Calculated properties

Crystal; Symmetry; Case; observed; Functional; Remark; Result
TiNb₂Si₂; P4/mbm; -2.25% biaxial strain in the (001) plane; -; WC; -; density of states within about 0.2 eV of the Fermi energy 0.285 states/eV per atom
delafossite AgScO₂; -; Scᵢ center, in equilibrium with the phases into which the crystal would decompose; -; r2SCAN with HSE06 band edges; -; formation energy E_f of the defect with charge -3 for a Fermi level at the top of the valence band 18.92 eV
Dy₂CuGe₄O₁₂; P1̄; -; -; r2SCAN+U; -; E_form -2.39 eV/atom
L12-ordered CrPt₃; -; -; ordered moment = 2.22 μB (for Cr, 300 K, ordered alloy); r2SCAN; -; "density of states within about 0.2 eV of the Fermi energy 1.247 states/eV per atom; Fermi-surface average of vF 3.106 10⁵ m/s; degree of spin polarisation around EF 50.64 %; maximum site-projected spin moment 3.183 μB"
A15 V₃Ge; Pm3̄n; Sb_Ge center, 1 in 8; -; BEEF-vdW; -; substitution energy 0.55 eV
hexagonal Nb₄AlC₃(0001)/orthorhombic GeSe(100) stack; -; -; -; r2SCAN+rVV10; -; "d_min (film–substrate) 2.62 Å; dipole-induced potential shift at the interface 0.74 eV"
Sc2RuAl3; P63/mmc; -; -; r2SCAN; -; "Drude plasma energy ħΩ_p 2.35 eV; root-mean-square Fermi velocity 2.38 ×10⁵ m/s; resistivity–mean free path product (ρλ) 24.1 ×10⁻¹⁶ Ω m²; min. plasma freq. 2.31 eV; ωp,max 2.42 eV; ρλ along the most favorable axis 23.1 ×10⁻¹⁶ Ω m²"
Co2Ni3Ir; Cmmm; -; -; r2SCAN + spin-orbit coupling; -; spin-only magnetisation 1.21 T
1T-ZrS₂; P3̄m1; CB electrons; -; r2SCAN + spin-orbit coupling; The undoped crystal's own electrons and holes change the coefficient by 10 μV/K or more up to 10¹⁸ per cm³ at 900 K, and the second set's often at heavier doping and lower temperature too. Those values hang on the gap, and on giving electrons and holes the same relaxation time. r2SCAN usually makes a gap too narrow. HSE06 gives these bands a gap of 1.66 eV; "thermopower S with 1e+18 carriers/cm³ at room temperature -596 μV/K; thermopower S with 1e+19 carriers/cm³ at room temperature -398 μV/K; thermopower S with 1e+20 carriers/cm³ at room temperature -211 μV/K; thermopower S with 1e+21 carriers/cm³ at room temperature -82 μV/K"
Zr₃V₃C; Fd3̄m; dilute O_C center; -; r2SCAN; with a chemical potential of -2.22 eV for the replaced atom; E_sol relative to the pure solute element -6.81 eV
Cr₄SnSe₈; F4̄3m; at 300 K; -; r2SCAN; "metallic, and in good metals electrons carry most of the heat; the lattice part leaves out scattering by electrons, so may be too high"; "phonon thermal conductivity (κph) 7.0 W/(m·K); κ_lat without phonon-isotope scattering 7.1 W/(m·K); κ_lat (grain size 100 nm) 3.4 W/(m·K); lattice component of thermal diffusivity 4.2 mm²/s; CV 1.66 MJ/(m³ K); heat-capacity-weighted anharmonic linewidth (% of frequency) 0.84"
BaSb₂F₁₂ (11̄1) surface; P1̄; outermost layer F, subsurface F and F, from the bulk band edges; -; r2SCAN+rVV10; -; E_vac − E_VBM 10.56 eV
LaOI on WTeSe; -; -; -; r2SCAN+rVV10 with HSE06 band edges; -; conduction band offset Ec(LaOI) − Ec(WTeSe) 1.39 eV
MgRuRhIrGeSi; Pnma; -; -; r2SCAN; -; bulk modulus K 128 GPa
AgZn₂BO₄; I4̄2m; holes; -; HSE06 + spin-orbit coupling; -; "thermopower S with 1e+18 carriers/cm³ at 600 K 769 μV/K; thermopower S with 1e+19 carriers/cm³ at 600 K 570 μV/K; thermopower S with 1e+20 carriers/cm³ at 600 K 373 μV/K; thermopower S with 1e+21 carriers/cm³ at 600 K 184 μV/K"
WTaTe4; R3m; -; -; r2SCAN+rVV10; -; "mass density 9.131 g/cm3; mean NN distance 2.758 Å; lattice parameter along the a axis 3.617 Å; c-axis lattice parameter 42.13 Å; mean Ta-site bond distance (CN = 6) 2.780 Å"
CoCrO3; R-3; -; -; r2SCAN+U; -; "B/G 1.69; longitudinal elastic wave velocity (vl) 8.47 km/s; transverse sound velocity 4.87 km/s; average elastic wave velocity vm 5.41 km/s; Debye temperature (ΘD) 771 K; theoretical minimum κL 2.3 W/(m·K)"
R-3c Al2O3(01-12) on F-43m BeS(110); -; -; -; r2SCAN+rVV10; -; "ideal work of separation 1.29 J m⁻²; d_min (film–substrate) 1.65 Å; dipole-induced potential shift at the interface -1.83 eV"
NbVCu; P2₁/m; -; -; r2SCAN; -; "11 component of the elastic stiffness tensor in Voigt notation 260 GPa; 12 component of the elastic stiffness tensor in Voigt notation 123 GPa; 13 component of the elastic stiffness tensor in Voigt notation 128 GPa; 22 component of the elastic stiffness tensor in Voigt notation 216 GPa; 23 component of the elastic stiffness tensor in Voigt notation 127 GPa; 33 component of the elastic stiffness tensor in Voigt notation 245 GPa"
Pb₃O₄; Pbam; -; -; HSE06 + spin-orbit coupling; -; "Seebeck coefficient Sa of the undoped material at 900 K 241 μV/K; intrinsic b-axis thermopower at 900 K -232 μV/K"
diopside (CaMgSi2O6); C2/c; (010) surface; -; r2SCAN; -; surface formation energy 1.12 J m⁻²
RbNpSeS; R3m; -; -; r2SCAN+rVV10; -; "Np-projected spin moment magnitude from a calculation with spin-orbit coupling 3.56 μB; total spin magnetic moment with spin-orbit coupling 3.88 μB per formula unit"
Mg3Au4In4; Immm; -; -; r2SCAN; -; theoretical electronic band gap Eg with SOC included 0.00 eV
wolframite-type GaTaO₄; -; v_O center, site 4g at 0.23 0.11 0.92, in the growth that favours it most; -; r2SCAN with HSE06 band edges; -; "formation energy E_f of the defect with charge +2 for a Fermi level at the top of the valence band -4.80 eV; formation energy E_f of the defect with charge +1 for a Fermi level at the top of the valence band -1.07 eV; formation energy E_f of the defect with charge 0 for a Fermi level at the top of the valence band 2.43 eV; formation energy E_f of the defect with charge -1 for a Fermi level at the top of the valence band 7.16 eV; formation energy E_f of the defect with charge -2 for a Fermi level at the top of the valence band 12.00 eV"